According to r²SCAN+rVV10, orthorhombic Cu1 Hf1 K1 S1 Te2 (Cmcm) has a calculated band gap of 0.14 eV.
At the hybrid DFT (HSE06) level, Rb2SnBr2Cl2 (I4/mmm) shows a calculated band gap of 1.91 eV.
According to hybrid DFT (HSE06), triclinic C₁₁H₁₂N₂OS (P1̄) has a calculated band gap of 4.21 eV.
According to DFT-PBEsol, tetragonal Nb1 Se4 Zr1 (I4̄m2) (-1% uniaxial strain along [001]) has a calculated band gap of 0.00 eV.
According to hybrid DFT (HSE06), Tb2(CN2)NBr (Cmmm) (remark: 4f levels left out) has a calculated band gap of 2.73 eV.
At the hybrid DFT (HSE06) level, orthorhombic Ge11 O48 Ta1 Ti11 Tl1 (Amm2) shows a calculated band gap of 2.96 eV.
According to r²SCAN+rVV10, triclinic P1 S4 Sr1 (P1̄) has a calculated band gap of 2.33 eV.
At the r²SCAN+rVV10 level, monoclinic Cs2 Pu1 Se3 (C2/c) shows a calculated band gap of 0.35 eV.
According to hybrid DFT (HSE06), rhombohedral Cs1 N1 O3 (R3m) has a calculated band gap of 5.27 eV.
According to DFT-PBEsol, Fe2Co (P-3m1) (-2.4% biaxial strain in the (0001) plane) has a calculated band gap of 0.00 eV.
According to AM05, tetragonal Co3 Ni1 Pd2 Sn2 (P4̄m2) has a calculated band gap of 0.00 eV.
At the hybrid DFT (HSE06) level, rhombohedral Eu1 Np1 O4 (R3̄m) shows a calculated band gap of 2.23 eV.
At the hybrid DFT (HSE06) level, KAuTe (Pmma) shows a calculated band gap of 1.25 eV.
According to PBEsol+DMFT, Ta3Ru (Immm) has a calculated band gap of 0.00 eV.
According to N12, rhombohedral Cu2 Ni1 Sr1 (R3m) has a calculated band gap of 0.00 eV.
At the hybrid DFT (HSE06) level, tetragonal Mo4 Ti3 (I4/mmm) (+1.6% biaxial strain in the (001) plane, other dimensions held) shows a calculated band gap of 0.00 eV.
At the DFT (r2SCAN) level, tetragonal Hf2 Pt1 Zr1 (P4/mmm) shows a calculated band gap of 0.00 eV.
At the r²SCAN+rVV10 level, C19H16N4S (P-1) shows a calculated band gap of 1.73 eV.
According to DFT-PBEsol, TaNbPd6 (P-6m2) (-2% biaxial strain in the (11-20) plane) has a calculated band gap of 0.00 eV.
At the G0W0 with spin-orbit coupling level, monoclinic Al2 Ga4 S3 Te3 (Cm) shows a calculated band gap of 2.27 eV.
According to hybrid DFT (HSE06), rhombohedral CrF₃·9H₂O (R3) has a calculated band gap of 6.06 eV.
At the HISS level, Cd2Hg2ZnTe5 (R3m) shows a calculated band gap of 0.96 eV.
According to r²SCAN0, CsBi4Te6 (C2/m) (on the r2SCAN+rVV10 structure) has a calculated band gap of 1.36 eV. In experiments on it, the band gap is 0.1 eV (approximate value).
At the DFT (r2SCAN) level, Fe3Pt7 (C2/m) shows a calculated band gap of 0.00 eV.